At the DFT-r2SCAN level, orthorhombic UNiRuPt [Pmmm] shows a reflectance at 450 nm of 56 %, a reflectance at 550 nm of 54 %, a reflectance at 633 nm of 55 % and a reflectance at 650 nm of 54 %.